DFT results

r2SCAN meta-GGA gives Mn6SiB2 (Immm) a magnetic moment of 0.00 μB per atom. r2SCAN+rVV10 gives the radium ytterbium silver selenide RaYbAgSe3 (No. 63) a magnetic moment of 0.00 μB per atom. r2SCAN meta-GGA predicts that the rhenium iridium silicide ReIrSi2 (No. 4) has a magnetic moment of 0.00 μB per atom. r2SCAN+U predicts that the cobalt manganese aluminum oxide CoMnAl2O6 (No. 146) has a magnetic moment of 0.00 μB per atom. vdW-DF-cx predicts that rock-salt gadolinium arsenide has a magnetic moment of 3.50 μB per atom. r2SCAN+rVV10 gives the chromium rhodium telluride Cr2RhTe6 (No. 162) a magnetic moment of 0.00 μB per atom. r2SCAN meta-GGA predicts that NiGeTe (No. 29) has a magnetic moment of 0.00 μB per atom. PBEsol+SOC gives CrCuTe4 (P2/m) a magnetic moment of 0.45 μB per atom.